When a Cr atom occupying a Hf lattice site in CaBi2HfO6 [#146] is calculated with r²SCAN with HSE06 band edges (remark: further charges may be stable), the emission width at 300 K (electron capture at charge 0) is 0.69 eV.
We ran r²SCAN with HSE06 band edges on a Mg atom occupying an Y lattice site in Y4Zr3O12 [#2] (Wyck. 2i, x/a = 0.3, y/b = 0.13, z/c = 0.61) (remark: further charges may be stable) and found that its emission width at 300 K (electron capture at charge 0) is 0.70 eV.
When a Mo atom occupying a vanadium lattice site in α-magnesium pyrovanadate (at (0.36, 0.74, 0.03) on a 4e lattice site) is calculated with r²SCAN with HSE06 band edges (remark: further charges may be stable), the emission width at 300 K (hole capture at charge 0) is 0.55 eV.
We ran r²SCAN with HSE06 band edges on a Sr antisite on the Mg site in SrMg2N2 [#164] and found that its emission width at 300 K (electron capture at charge +1) is 0.43 eV.
We ran r²SCAN with HSE06 band edges on Ag on Nb's site in AgNb3O8 [Ibam] (site 8j at 0.24 0.23 0) and found that its emission width at 300 K (hole capture at charge -3) is 0.47 eV.